Simulation summary

| formula | space group | functional | result |
|---|---|---|---|
| Bi1 Fe1 La2 O6 | P-6m2 | MACE-MPA-0 (machine-learned potential) | volume of the conventional unit cell 164.4 Å³; number of formula units Z 1 |
| Ca5Si2N6 | C2/m | r2SCAN meta-GGA | volume of the unit cell (26 atoms) 370.2 Å³; volume per atom 14.24 Å³ |
| Al3 Fe6 Si2 V1 | Cmmm | DFT (PBEsol) | unit cell volume 262.2 Å³; number of formula units Z 2 |
| Al3 N4 Ti1 | P-43m | DFT (PBEsol) | unit cell volume 87.22 Å³; number of formula units Z 1 |
| alpha-cristobalite SiO<sub>2</sub> | - | MACE-MPA-0 (machine-learned potential) | volume of the conventional unit cell (12 atoms) 186.1 Å³; volume per atom 15.50 Å³ |
| Be4ReGa | F-43m | DFT (PBEsol) | cell volume V (24 atoms) 237.6 Å³ |
| Ba2 O6 Sn1 Zr1 | P4/mmm | r2SCAN meta-GGA | unit cell volume (Z = 1) 145.2 Å³ |
| Mo3 Se4 Te4 W1 | P3m1 | rVV10 | cell volume V 286.1 Å³; number of formula units Z 1 |
| Ag1 Br6 Mn1 Sn1 Tl1 | R3 | HSE06 hybrid DFT | volume of the unit cell (hexagonal axes, Z = 3) 957.0 Å³ |
| Li2CdGeSe2Te2 | Ama2 | PET-OMAD-S+D3(BJ) (machine-learned potential) | cell volume 829.5 Å³; number of atoms in the cell 32; volume per atom 25.92 Å³ |
| Eu2 S1 Te1 | P4/mmm | SevenNet-l3i5 (machine-learned potential) | unit cell volume 123.4 Å³; number of formula units Z 1 |
| Fe1 O6 Ta2 | C2/m | DFT (PBEsol) | cell volume V 218.6 Å³; number of formula units Z 2; volume per atom 12.14 Å³ |